CuFeRhO4 in C2221, #20 | r²SCAN+U | on-site magnetic moment m_Fe: 3.95 μ_B | on-site magnetic moment m_Rh: -0.06 μ_B
LiNpHfS4 in Imma, #74 | r2SCAN | on-site magnetic moment m_Np: 3.57 μ_B | on-site magnetic moment m_Hf: 0.05 μ_B
K2TaCl6 in Fm-3m, #225 | r²SCAN+rVV10 | on-site magnetic moment m_Ta: 0.55 μ_B
Sc12Ni6Pd in Im-3, #204 | r2SCAN | on-site magnetic moment m_Sc: 0.10 μ_B | on-site magnetic moment m_Ni: 0.04 μ_B
TaMo2Se4S2 in R3m | r²SCAN+rVV10 | on-site magnetic moment m_Ta: 0.26 μ_B
Hf2VFe5B2 in P4/mbm | r2SCAN | on-site magnetic moment m_V: -0.14 μ_B
YNi7O12 in Im-3, #204 | r²SCAN+U | on-site magnetic moment m_O: -0.10 μ_B
La8SiBi5 in I-4 | r²SCAN+rVV10 | on-site magnetic moment m_Si: -0.05 μ_B
Ag6HfF12 in R-3, #148 | r2SCAN | on-site magnetic moment m_Ag: 0.22 μ_B
CuMg30NiO32 in P4/mmm, #123 | r²SCAN+U | on-site magnetic moment m_Cu: -0.72 μ_B | on-site magnetic moment m_Ni: 1.69 μ_B
NiPdPt in Cmcm, #63 | r2SCAN | on-site magnetic moment m_Ni: 1.10 μ_B | on-site magnetic moment m_Pd: 0.28 μ_B | on-site magnetic moment m_Pt: 0.38 μ_B
TiFe4In in F-43m, #216 | r2SCAN | on-site magnetic moment m_Ti: -1.31 μ_B | on-site magnetic moment m_Fe: 2.49 μ_B | on-site magnetic moment m_In: -0.09 μ_B
La2IrPt3As4 in P-4m2, #115 | r2SCAN | on-site magnetic moment m_Ir: 0.26 μ_B
C16H30N2NiO10 in P-1 | r²SCAN+rVV10 | on-site magnetic moment m_N: 0.05 μ_B | on-site magnetic moment m_Ni: 1.63 μ_B
CaEuFeNbO6 in F-43m, #216 | r²SCAN+U | on-site magnetic moment m_Eu: 6.70 μ_B | on-site magnetic moment m_Fe: -3.95 μ_B | on-site magnetic moment m_O: -0.10 μ_B
SrPdCr2O8 in P-3, #147 | r2SCAN | on-site magnetic moment m_Pd: 1.17 μ_B | on-site magnetic moment m_Cr: 0.11 μ_B